Sr<sub>6</sub>AlSi<sub>2</sub> in C2/m / DFT (r2SCAN) / unit cell volume (144 atoms): 5191 Å³
ordered Mg<sub>0.75</sub>Cd<sub>0.25</sub>Se in P-43m / hybrid DFT (HSE06) / unit cell volume: 216.0 Å³ / number of atoms in the cell: 8
CaMg2Bi2 in P-3m1 / DFT (r2SCAN) / unit cell volume (5 atoms): 150.1 Å³ / volume per atom: 30.01 Å³
Mg<sub>3</sub>NiAu<sub>4</sub> in P4/mmm / DFT (r2SCAN) / unit cell volume (Z = 1): 131.9 Å³
Hf<sub>3</sub>SnO<sub>8</sub> in P-43m / BLYP / unit cell volume: 140.1 Å³ / number of atoms in the cell: 12 / volume per atom: 11.67 Å³
RbAg2SbS4 in I-42m / DFT (r2SCAN) / unit cell volume: 417.8 Å³ / number of formula units Z: 2 / volume per atom: 26.11 Å³
wurtzite indium(III) antimonide in P6<sub>3</sub>mc / SevenNet-l3i5 (machine-learned potential) / unit cell volume (4 atoms): 146.3 Å³
C<sub>16</sub>H<sub>22</sub>Br<sub>6</sub>F<sub>2</sub>Sb<sub>2</sub>Sn in P-1 / r²SCAN+D3(BJ) / unit cell volume (49 atoms): 689.0 Å³